Computed values

With r²SCAN + SOC, we obtain for n-type conduction in orthorhombic Ge2TeSe in Pmc2_1 (remark: The undoped crystal's own electrons and holes change the coefficient by 10 μV/K or more up to 10¹⁹ per cm³ at 600 K and up to 10²⁰ at 900 K, and the second set's often at heavier doping and lower temperature too. Those values, of which some even have their sign reversed, hang on the gap, and on giving electrons and holes the same relaxation time. r2SCAN usually makes a gap too narrow. HSE06 gives these bands a gap of 0.36 eV) a maximum power factor divided by relaxation time at 300 K of 9.8 ×10¹⁰ W/(m K² s), a maximum power factor divided by relaxation time at 600 K of 31 ×10¹⁰ W/(m K² s) and a maximum power factor divided by relaxation time at 900 K of 69 ×10¹⁰ W/(m K² s).
With r²SCAN with HSE06 band edges, we obtain for Mo on Mg's site in MgMoO4·H2O in P-1 a (−/0) defect level above the top of the valence band of 5.25 eV and a (−/0) defect level below the bottom of the conduction band of 0.44 eV.
Calculations on tetragonal CaRu2Zn2C in P4/mmm with r2SCAN yield a maximum ρλ over the transport axes of 20.1 ×10⁻¹⁶ Ω m².
Calculations on tetragonal NaFeO2 in P4_12_12 with r²SCAN+U yield an energy above the convex hull of 10 meV atom⁻¹ and a mass per unit volume of 3.31 g/cm³. Measurements on NaFeO2 (phase not stated) find a density of 4.05 g/cm³.
With r2SCAN, we obtain for tetragonal LaTiIr in P4/nmm a La quadrupolar asymmetry parameter η_Q of 0.00, an electric field gradient V_zz at Ti of 3.15 ×10²¹ V/m² and a Ti quadrupolar asymmetry parameter η_Q of 0.00.
Calculations on Ag3Cl2F in I4/mmm with AFQMC on cohesion (with the RPA's size correction) yield an AFQMC atomization energy per atom of 2.84 eV/atom and a correlation share of E_coh of 41 %.
With r2SCAN, we obtain for cubic ScHfRuIr in F-43m an optical absorption per unit volume of a small spherical particle in water between 400 and 700 nm of 15 μm²/μm³ and an optical absorption per unit volume of a small spherical particle in water between 700 and 1350 nm of 4.1 μm²/μm³.
With HSE06, we obtain for Au6GaBi in P4/mmm a calculated SOC-corrected band gap of 0.00 eV.
Calculations on K2TiF6 in Fm-3m with r2SCAN yield an enthalpy of formation of -3.50 eV/atom.
With r2SCAN, we obtain for phenakite-type Li2BeF4 an energy above the convex hull of 0.0 meV atom⁻¹, a cohesive energy E_c of 4.83 eV/atom and a mass per unit volume of 2.19 g/cm³.
With r2SCAN, we obtain for trigonal Ca4Ta2O9 in P-3c1 a stiffness coefficient c11 of 234 GPa, a stiffness coefficient c12 of 116 GPa, a stiffness coefficient c13 of 69.9 GPa, a stiffness coefficient c33 of 192 GPa, a stiffness coefficient c44 of 49.3 GPa and a stiffness coefficient c14 of 10.4 GPa.
Calculations on electrons in Ag2CdSiSe4 in I-42m with r²SCAN + SOC (remark: The undoped crystal's own electrons and holes change the coefficient by 10 μV/K or more up to 10¹⁸ per cm³ at 900 K, and the second set's often at heavier doping and lower temperature too. Those values hang on the gap, and on giving electrons and holes the same relaxation time. r2SCAN usually makes a gap too narrow. HSE06 gives these bands a gap of 1.40 eV) yield a maximum power factor divided by relaxation time at 300 K of 1.4 ×10¹⁰ W/(m K² s), a maximum power factor divided by relaxation time at 600 K of 3.8 ×10¹⁰ W/(m K² s) and a maximum power factor divided by relaxation time at 900 K of 6.9 ×10¹⁰ W/(m K² s).
Calculations on orthorhombic La4AlSn3 in Pmm2 with r2SCAN yield a maximum spin moment within an atomic sphere of 0.18 Bohr magnetons.
Calculations on Ba4Au in Cm with r2SCAN yield a plasma energy of 1.78 eV, a Fermi velocity v_F (rms) of 2.81 ×10⁵ m/s, a resistivity–mean free path product (ρλ) of 46.8 ×10⁻¹⁶ Ω m², a minimum plasma frequency of 1.41 eV, a Drude plasma energy (maximum over directions) of 2.10 eV and a ρλ along the most favorable axis of 33.9 ×10⁻¹⁶ Ω m².
Calculations on a film of orthorhombic Pd2B(010) on trirutile ZnSb2O6(100) with r²SCAN+rVV10 (remark: this method failed a lab check: work of separation) yield an ideal work of separation (W_sep) of 3.23 J/m2.
With rVV10, we obtain for monoclinic Br in C2/m (pressure: 6 GPa) a calculated band-gap energy of 0.00 eV.
Calculations on orthorhombic Fe5Ni6Ge in Immm with r2SCAN yield a bulk modulus B of 183 GPa.
With r2SCAN, we obtain for tetragonal Sr2Au3AlSn4 in P-4m2 an electric field gradient V_zz at Sr of 2.78 ×10²¹ V/m², a Sr quadrupolar asymmetry parameter η_Q of 0.13, a Sr quadrupolar coupling constant C_Q (absolute value) of 20.5 MHz, a highest Sr NQR frequency of 3.41 MHz, an electric field gradient V_zz at Al of -1.99 ×10²¹ V/m² and an Al quadrupolar asymmetry parameter η_Q of 0.00.
With r²SCAN and r²SCAN+rVV10, we obtain for HgCd3Se4 in Pmn21 a highest polar longitudinal optical phonon frequency of 201 cm^-1.
With r2SCAN, we obtain for orthorhombic LaRh2Ga in Pmmn a reflectance (λ = 450 nm) of 51 %, a reflectance (λ = 550 nm) of 56 %, a reflectance (λ = 633 nm) of 58 % and a reflectance (λ = 650 nm) of 57 %.
With HSE06+BSE, we obtain for cubic Rb2MgCdF6 in Fm-3m (+2.25% biaxial strain parallel to (001)) an E_B of the lowest-lying direct exciton of 1.673 eV, an energy of the first bright exciton of 5.958 eV and a BSE refractive index at 589 nm of 1.552.
With r2SCAN, we obtain for orthorhombic Ba2FePdCuZnAs4 in Pccm a total magnetic moment per atom of 0.33 μB per atom.
With r²SCAN+rVV10, we obtain for triclinic C14H16N6NiO4S2 in P-1 a d_NN(O–H) of 0.98 Å, a d_NN(N–H) of 1.01 Å, a d_NN(C–H) of 1.08 Å, a d_NN(C–N) of 1.17 Å, a d_NN(C–O) of 1.24 Å and a NN C–C separation of 1.39 Å.
With r2SCAN, we obtain for tetragonal AgZn2AlO4 in I-42m a n(O 2p) per atom summed over filled states of 5.3 and a normalized first moment of the occupied O 2p projected density of states about the VBM of -3.63 eV.
With HSE06, we obtain for PrP5 in P21/m an intrinsic S at T = 300 K (DOS scattering model) of -456 uV/K, an intrinsic S at T = 600 K (DOS scattering model) of -335 uV/K and an intrinsic S at T = 900 K (DOS scattering model) of -274 uV/K.
With HSE06, we obtain for monoclinic SrCuInTe3 in P2_1/m a calculated smallest direct band-gap energy E_g,dir of 0.70 eV, a calculated SOC-corrected band gap of 0.59 eV and a calculated min. direct gap (incl. SOC) of 0.69 eV.
With r2SCAN, we obtain for trigonal Ba2Pd12Bi7 in P-3 a n(Bi 6p) per atom summed over filled states of 3.4 and a band center ε_6p − E_F of occupied Bi states of -3.24 eV.
With r2SCAN, we obtain for cubic LaPd4Bi in F-43m an enthalpy of formation of -0.56 eV/atom.
Calculations on the (110) surface of Ta2S3 in P21/m (5.7 Å film) with HSE06 (remark: doubtful: this k-mesh is coarse for a metal) yield a surface EA of 4.34 eV.
Calculations on the (110) surface plane of monoclinic HfVO4 in C2/m (outermost layer O, subsurface O and V) with r²SCAN+U yield a surface relaxation Δz of the outer O atoms (relative to the slab center, outward positive) of 0.04 Å.
Calculations on a H_i center in hexagonal SiC in P6_3mc (in the growth limit that most favours this defect) with r²SCAN with HSE06 band edges yield an E_f(q = +1, E_F = E_VBM) of 1.31 eV, an E_f(q = 0, E_F = E_VBM) of 3.74 eV and an E_f(q = -1, E_F = E_VBM) of 5.03 eV.
With r2SCAN, we obtain for monoclinic CaBiO2Br in P2_1/m a n(Bi 6s) per atom summed over filled states of 1.7, a normalized first moment of the occupied Bi 6s projected density of states about the VBM of -8.14 eV, a n(Bi 6p) per atom summed over filled states of 1.5, a normalized first moment of the occupied Bi 6p projected density of states about the VBM of -3.06 eV, a n(O 2p) per atom summed over filled states of 5.1 and a normalized first moment of the occupied O 2p projected density of states about the VBM of -2.00 eV.